1. W2MoS6 in P-6m2: r2SCAN+rVV10 and r2SCAN vibrational frequency with the highest IR intensity 385 cm⁻¹, intensity of the strongest IR band 38.8 km/mol, sum of IR intensities 59.1 km/mol, highest longitudinal-optic (LO) polar mode frequency 473 cm⁻¹
2. BaAg2GeSe2S2 in C2: r2SCAN+rVV10 and r2SCAN vibrational frequency with the highest IR intensity 385 cm⁻¹, intensity of the strongest IR band 384 km/mol, sum of IR intensities 1628 km/mol, highest longitudinal-optic (LO) polar mode frequency 405 cm⁻¹
3. CaGaTaO5 in C2/c: DFT (r2SCAN) vibrational frequency with the highest IR intensity 545 cm⁻¹, intensity of the strongest IR band 1593 km/mol, sum of IR intensities 8822 km/mol, highest longitudinal-optic (LO) polar mode frequency 824 cm⁻¹
4. tetragonal chromium niobate in I41md: r2SCAN+U and HSE06 vibrational frequency with the highest IR intensity 337 cm⁻¹, intensity of the strongest IR band 2043 km/mol, sum of IR intensities 9271 km/mol, highest longitudinal-optic (LO) polar mode frequency 820 cm⁻¹
5. monoclinic cesium sodium hexacyanocobaltate(III) in P21/c: DFT (r2SCAN) vibrational frequency with the highest IR intensity 2181 cm⁻¹, intensity of the strongest IR band 317 km/mol, sum of IR intensities 1777 km/mol, highest longitudinal-optic (LO) polar mode frequency 2186 cm⁻¹
6. orthorhombic SrAg6O4 in Pnna: DFT (r2SCAN) vibrational frequency with the highest IR intensity 442 cm⁻¹, intensity of the strongest IR band 664 km/mol, sum of IR intensities 3689 km/mol, highest longitudinal-optic (LO) polar mode frequency 531 cm⁻¹
7. RhSi3P3 in P21: DFT (r2SCAN) vibrational frequency with the highest IR intensity 442 cm⁻¹, intensity of the strongest IR band 228 km/mol, sum of IR intensities 2261 km/mol, highest longitudinal-optic (LO) polar mode frequency 523 cm⁻¹
8. zircon-type holmium arsenate: DFT (r2SCAN) vibrational frequency with the highest IR intensity 794 cm⁻¹, intensity of the strongest IR band 1627 km/mol, sum of IR intensities 3872 km/mol, highest longitudinal-optic (LO) polar mode frequency 940 cm⁻¹